Simulation summary

Within DFT (r2SCAN), Co1 Ge3 Zr3 in No. 12 is found to have a calculated band gap of 0.00 eV.

Within DFT (r2SCAN), Cu8 Ge3 in No. 12 is found to have a shortest Cu–Ge distance of 2.53 Å and a nearest-neighbour Cu–Cu distance of 2.56 Å.

Within DD-RSH-CAM, a potassium substitutional on barium in Ba2 O6 Sr1 W1 in No. 12 (remark: further charges may be stable) is found to have an E(+/-) - E_VBM of 1.95 eV and an E_CBM - E(+/-) of 3.66 eV.

Within DFT (PBEsol), MnB4 in Pnnm is found to have a density of states N(E) averaged over approximately EF ± 0.2 eV of 0.191 states/eV per atom, a spin polarisation near the Fermi level of -14.49 % and a maximum site-projected spin moment of 0.536 μB.

Cu1 Sc1 Si1 in No. 189 was studied in r2SCAN+SOC (remark: The undoped crystal's own electrons and holes change the coefficient by 10 μV/K or more up to 10²¹ per cm³ at 300 K, up to 10²¹ at 600 K and up to 10²¹ at 900 K, and the second set's often at heavier doping and lower temperature too. Those values, of which some even have their sign reversed, hang on the overlap, and on giving electrons and holes the same relaxation time. r2SCAN can close a real gap. HSE06 gives these bands no gap), where its intrinsic σ/τ at 300 K equals 97 ×10¹⁸ per Ω m s, its intrinsic σ/τ at 600 K equals 96 ×10¹⁸ per Ω m s and its intrinsic σ/τ at 900 K equals 98 ×10¹⁸ per Ω m s.

Within DFT (r2SCAN), Ca1 Ge2 Mg3 in No. 12 is found to have a calculated band gap of 0.00 eV.

Within DFT (r2SCAN), Cu1 Ni1 Te3 in No. 36 is found to have a bulk modulus K of 64 GPa.

Zr3Pt2NiGe3 in P3m1 (-1% biaxial strain in the (11-20) plane) was studied in DFT (PBEsol), where its calculated minimum direct band gap equals 1.296 eV.

A nitrogen interstitial in CaCN₂ (calcium cyanamide) in No. 166 was studied in DD-RSH-CAM, where its E(2-/3-) - E_VBM equals 5.21 eV and its E_CBM - E(2-/3-) equals 1.04 eV.

Within PBEsol+SOC, Li3H3ICl2Br3 in Cm (remark: doubtful: it includes the strain energy of another functional's geometry) is found to have a ΔEf of -1.01 eV atom⁻¹.

C3 O2 Zr8 in No. 12 was studied in DFT (r2SCAN) (remark: metallic, and in good metals electrons carry most of the heat), where its electronic thermal conductivity from the Wiedemann–Franz law at 300 K equals 8.1 W/m·K, its K/G equals 1.80, its longitudinal sound velocity equals 6.69 km s⁻¹, its transverse sound velocity equals 3.78 km s⁻¹, its vm equals 4.20 km s⁻¹, its ΘD equals 503 K and its minimal lattice thermal conductivity (k_min) equals 1.3 W/m·K.

Cu2 Lu2 O5 in No. 12 was studied in hybrid DFT (HSE06), where its density of states N(E) averaged over approximately EF ± 0.4 eV equals 0.174 states/eV per atom.

Within hybrid DFT (HSE06), Cs1 F6 Na1 Sn1 in No. 149 is found to have a calculated smallest direct gap of 7.83 eV, a calculated band gap with SOC of 7.79 eV and a calculated minimum direct band gap with spin-orbit coupling of 7.79 eV.

H vacancy in C10H14Cu2I2N4Se2 in P21/c (site 4e at 0.42 0.17 0.08, in equilibrium with the phases into which the crystal would decompose) was studied in r2SCAN+rVV10 with HSE06 band edges (remark: further charges may be stable), where its defect formation energy of the 0 charge state for EF at the valence band edge equals 1.50 eV and its defect formation energy of the -1 charge state for EF at the valence band edge equals 3.52 eV.

Ca1 Mn1 O6 Sb1 in No. 163 was studied in r2SCAN+U, where its DOS(EF) equals 0.58 per eV per atom.

CuAl5Se8 in C2 (at 300 K) was studied in DFT (r2SCAN), where its κL along a equals 5.8 W/m·K, its κL,b equals 6.6 W/m·K and its lattice thermal conductivity along the c axis equals 6.0 W/m·K.